First-principles data

## orthorhombic Cu2C2N3H2Cl2 (Imma, #74)
r2SCAN results
energy above hull: 150 meV/atom
cohesive energy: 4.26 eV/atom
states at Fermi level: 0.06 per eV per atom
unenhanced Sommerfeld coefficient: 1.4 mJ/(mol K²)
density: 3.05 g/cm³

## tetragonal BiAlRuO6 (P42nm, #102)
r2SCAN results
isochoric heat capacity (50 K): 17.1 J/(mol K)
isochoric heat capacity (100 K): 55.8 J/(mol K)
isochoric heat capacity (200 K): 125.1 J/(mol K)
isochoric heat capacity (298 K): 164.7 J/(mol K)
isochoric heat capacity (600 K): 206.1 J/(mol K)
isochoric heat capacity (1000 K): 217.8 J/(mol K)

## cubic HfIrCu4 (F-43m, #216)
r2SCAN results
energy above hull: 53 meV/atom
cohesive energy: 5.14 eV/atom
states at Fermi level: 0.86 per eV per atom
unenhanced Sommerfeld coefficient: 12.12 mJ/(mol K²)
density: 13.24 g/cm³
formation energy with spin-orbit coupling: -0.298 eV/atom

## monoclinic ScSe2 (C2/m, #12)
r2SCAN, harmonic, at constant volume results
harmonic heat capacity at 298 K by r2SCAN: 70.8 J/(mol K)

## orthorhombic MoHfTaC3 (Imm2, #44)
PBEsol+DMFT results
electronic heat capacity coefficient γ: 5.928 mJ/(mol K²)

## BaMg8Ag4 (I4/mmm)
r2SCAN results
energy above hull: 37 meV/atom
cohesive energy: 2.23 eV/atom
states at Fermi level: 0.54 per eV per atom
unenhanced Sommerfeld coefficient: 16.5 mJ/(mol K²)
density: 4.41 g/cm³

## tetragonal Ta4Nb5Rh (P4/mmm, #123)
r2SCAN results
energy above hull: 68 meV/atom
cohesive energy: 7.04 eV/atom
states at Fermi level: 1.09 per eV per atom
unenhanced Sommerfeld coefficient: 25.6 mJ/(mol K²)
density: 12.2 g/cm³
formation energy with spin-orbit coupling: -0.101 eV/atom

## tetragonal BaRuRhP2 (I-4m2, #119)
r2SCAN results
energy above hull: 0.0 meV/atom
cohesive energy: 5.24 eV/atom
states at Fermi level: 0.32 per eV per atom
unenhanced Sommerfeld coefficient: 3.75 mJ/(mol K²)
density: 6.72 g/cm³

## Ta2CTe2 (R-3m)
r2SCAN+rVV10 results
energy above hull: 9 meV/atom
cohesive energy: 6.43 eV/atom
states at Fermi level: 0.21 per eV per atom
unenhanced Sommerfeld coefficient: 2.50 mJ/(mol K²)
density: 10.38 g/cm³
formation energy with spin-orbit coupling: -0.543 eV/atom

## cubic Cu7In (Fm-3m, #225)
r2SCAN results
energy above hull: 57 meV/atom
cohesive energy: 3.67 eV/atom
states at Fermi level: 0.28 per eV per atom
unenhanced Sommerfeld coefficient: 5.28 mJ/(mol K²)
density: 9.16 g/cm³

## Ti2CSb (R-3m), (11-20) surface, 4.8 Å film
PBEsol+DMFT results
electronic heat capacity coefficient γ: 10.120 mJ/(mol K²)

## tetragonal BaYPdNiO5 (P4mm, #99)
PBEsol+DMFT results
electronic heat capacity coefficient γ: 16.164 mJ/(mol K²)

## orthorhombic MgPt2P (Pnma, #62)
r2SCAN results
energy above hull: 93 meV/atom
cohesive energy: 4.83 eV/atom
states at Fermi level: 0.22 per eV per atom
unenhanced Sommerfeld coefficient: 2.04 mJ/(mol K²)
density: 11.77 g/cm³
formation energy with spin-orbit coupling: -0.680 eV/atom

## orthorhombic LaMg2Co (Cmcm, #63)
r2SCAN results
energy above hull: 107 meV/atom
cohesive energy: 3.03 eV/atom
states at Fermi level: 0.50 per eV per atom
unenhanced Sommerfeld coefficient: 4.72 mJ/(mol K²)
density: 4.46 g/cm³

## orthorhombic Gd2ZrO5 (Cmcm, #63)
r2SCAN results
vibrational entropy (50 K): 12.8 J/(mol K)
vibrational entropy (100 K): 46.4 J/(mol K)
vibrational entropy (200 K): 117.6 J/(mol K)
vibrational entropy (298 K): 176.8 J/(mol K)
vibrational entropy (600 K): 300.0 J/(mol K)
vibrational entropy (1000 K): 398.4 J/(mol K)

## tetragonal Co2Pt9Cu (P4/mmm, #123)
r2SCAN results
energy above hull: 1 meV/atom
cohesive energy: 5.51 eV/atom
states at Fermi level: 0.90 per eV per atom
unenhanced Sommerfeld coefficient: 25.4 mJ/(mol K²)
density: 18.53 g/cm³
formation energy with spin-orbit coupling: -0.122 eV/atom

## orthorhombic VFe3Mn2Ge2N2 (Fmm2, #42)
PBEsol+DMFT results
electronic heat capacity coefficient γ: 61.02 mJ/(mol K²)

## cubic ZrNi4Zn (F-43m, #216)
PBEsol+DMFT results
electronic heat capacity coefficient γ: 10.668 mJ/(mol K²)

## orthorhombic ScCo2AlGa (Cmmm, #65), 1 + 1 superlattice
PBEsol+DMFT results
electronic heat capacity coefficient γ: 8.835 mJ/(mol K²)

## cubic ScMgRhCu (F-43m, #216)
r2SCAN results
energy above hull: 98 meV/atom
cohesive energy: 4.26 eV/atom
states at Fermi level: 0.66 per eV per atom
unenhanced Sommerfeld coefficient: 6.24 mJ/(mol K²)
density: 6.17 g/cm³

## hexagonal CaAgP (P63/mmc, #194)
PET-OMAD-S (machine-learned potential) results
lowest optical phonon at the zone centre (negative if imaginary): 32.07 cm⁻¹
mean linear thermal expansion coefficient at 300 K: 21.97 10⁻⁶/K
thermal expansion coefficient across the c axis at 300 K: 2.692 10⁻⁶/K
thermal expansion coefficient along the c axis at 300 K: 60.53 10⁻⁶/K
mean Grüneisen parameter at 300 K: 2.013
heat capacity at constant pressure at 300 K: 73.05 J/(mol K)

## tetragonal La2TiRh4As3 (P-4m2, #115)
r2SCAN results
energy above hull: 100 meV/atom
cohesive energy: 5.36 eV/atom
states at Fermi level: 0.62 per eV per atom
unenhanced Sommerfeld coefficient: 14.5 mJ/(mol K²)
density: 8.63 g/cm³

## tetragonal Mn2Co5GeB2 (P4/mbm, #127)
r2SCAN results
energy above hull: 21 meV/atom
cohesive energy: 4.89 eV/atom
states at Fermi level: 0.46 per eV per atom
unenhanced Sommerfeld coefficient: 10.7 mJ/(mol K²)
density: 8.16 g/cm³

## monoclinic Cs3LiU2S6 (C2/m, #12)
r2SCAN+rVV10 results
energy above hull: 13 meV/atom
cohesive energy: 4.57 eV/atom
states at Fermi level: 0.17 per eV per atom
unenhanced Sommerfeld coefficient: 4.9 mJ/(mol K²)
density: 5.17 g/cm³
formation energy with spin-orbit coupling: -1.713 eV/atom

## Co2Pd2Ni5, (100) film, about 10 Å thick (on the ordered crystal's own axes), with Pt for the outermost Co
PBEsol+DMFT results
electronic heat capacity coefficient γ: 200.79 mJ/(mol K²)

## orthorhombic Ta2TiAl9 (Fmmm, #69)
PBEsol+DMFT results
electronic heat capacity coefficient γ: 8.74 mJ/(mol K²)

## A15 V3Sn (Pm-3n, #223)
PBEsol+DMFT results
electronic heat capacity coefficient γ: 20.728 mJ/(mol K²)

## Ir2GeSi (P21/c)
r2SCAN results
energy above hull: 0.0 meV/atom
cohesive energy: 6.25 eV/atom
states at Fermi level: 0.40 per eV per atom
unenhanced Sommerfeld coefficient: 3.72 mJ/(mol K²)
density: 13.56 g/cm³
formation energy with spin-orbit coupling: -0.528 eV/atom

## tetragonal MgZr2Mo (P4/mmm, #123)
PBEsol+DMFT results
electronic heat capacity coefficient γ: 8.924 mJ/(mol K²)

## Y4RhIn3 (P4/mmm)
r2SCAN results
energy above hull: 50 meV/atom
cohesive energy: 4.32 eV/atom
states at Fermi level: 0.49 per eV per atom
unenhanced Sommerfeld coefficient: 9.36 mJ/(mol K²)
density: 6.71 g/cm³

## CuAu-type NiPt
PBEsol+DMFT at 600 K with a fixed double counting, paramagnetic results
paramagnet's gap by DMFT: 0.0 eV
mass enhancement by DMFT: 1.55
electronic heat capacity coefficient γ by DMFT, per formula unit: 13.7 mJ/(mol K²)
largest instantaneous local moment along one axis by DMFT: 1.07 μB
paramagnet's largest lasting local moment along one axis by DMFT: 0.31 μB
expt.: Pt0.5Ni0.5 (alloy, disordered fcc, Fm-3m): band gap = 0 eV (a metal, no gap), Sommerfeld coefficient = 12.81 mJ/(mol K²) (polycrystal, disordered, low-temperature specific heat)

## tetragonal CrCoIr6 (P4/mmm, #123)
r2SCAN results
energy above hull: 33 meV/atom
cohesive energy: 6.47 eV/atom
states at Fermi level: 0.77 per eV per atom
unenhanced Sommerfeld coefficient: 14.56 mJ/(mol K²)
density: 19.18 g/cm³
formation energy with spin-orbit coupling: -0.106 eV/atom